DFT results

At the PBE+D3 level, orthorhombic BaSm2ZnO5 (Pnma, No. 62) shows a formation energy of -2.88 eV/atom.